Calculated properties

According to DFT (r2SCAN), Sc2Rh4ZnIn (R-3m) has an imaginary part of the interband dielectric function at 3 eV of 11 and an imaginary part of the interband dielectric function at 5 eV of 11.
According to r2SCAN+rVV10, the francium sodium bismuth bromide Fr2NaBiBr6 (Fm-3m, No. 225) has a bulk modulus K of 20 GPa.